Formula; Space group; lab value; Functional; Result
hexagonal TaSi₂; -; plasma energy = 2.6 eV (optical); r²SCAN; "ω_p 3.7 eV; r.m.s. band velocity at the Fermi level 0.50 ×10⁶ m/s; density of states at the Fermi level for both spins 0.30 per eV per atom; EPC constant λ 0.38; electron–phonon transport coupling constant λ_tr 0.36; λ_tr-weighted median phonon energy 20 meV"
TiPdPtAu; I-4m2; -; PBEsol + spin-orbit coupling; "Drude plasma frequency in the a direction 3.7 eV; ħω_p,c 4.8 eV"
CuNiSr₂Sb₂; P-6m2, #187; -; r²SCAN; "ω_p 3.1 eV; r.m.s. band velocity at the Fermi level 0.47 ×10⁶ m/s; density of states at the Fermi level for both spins 0.43 per eV per atom; EPC constant λ 0.20; electron–phonon transport coupling constant λ_tr 0.21; λ_tr-weighted median phonon energy 13 meV"
TiHfN₂; I4₁/amd, #141; -; PBEsol + spin-orbit coupling; "Drude plasma frequency in the a direction 7.9 eV; ħω_p,c 6.5 eV"
Zr₆ON; R32, #155; -; r²SCAN; "ω_p 2.0 eV; r.m.s. band velocity at the Fermi level 0.19 ×10⁶ m/s; logarithmic average phonon frequency ω_log 20 meV; root-mean-square phonon energy ħω_2 weighted by electron–phonon coupling 25 meV; electron-phonon coupling constant λ times mean square phonon energy 330 meV²; phonon energy at 50% of the integrated e-ph coupling strength λ 20 meV"
GaMo₂C MAX phase; P6₃/mmc, #194; -; r²SCAN; "Drude plasma frequency in the a direction 5.9 eV; ħω_p,c 3.7 eV"
TlPd₅As; P4/mmm, #123; -; r²SCAN; "ω_p 3.2 eV; r.m.s. band velocity at the Fermi level 0.66 ×10⁶ m/s; density of states at the Fermi level for both spins 0.15 per eV per atom; EPC constant λ 0.12; electron–phonon transport coupling constant λ_tr 0.13; λ_tr-weighted median phonon energy 12 meV"
MoW₃; P4/mmm, #123; -; PBEsol + spin-orbit coupling; "ω_p 7.2 eV; r.m.s. band velocity at the Fermi level 0.83 ×10⁶ m/s; density of states at the Fermi level for both spins 0.44 per eV per atom; EPC constant λ 0.30; electron–phonon transport coupling constant λ_tr 0.28; λ_tr-weighted median phonon energy 21 meV"